Simulation summary

At the r2SCAN level, beta-TiIr (space group Pm-3m, cubic) shows a density ρ of 13.3 g/cm³.